Computed values

YZr3 in P63/mmc, (0001) surface, 10.4 Å film | r2SCAN | density of electronic states g(E) within roughly 0.2 eV on either side of the Fermi level: 1.210 states/eV per atom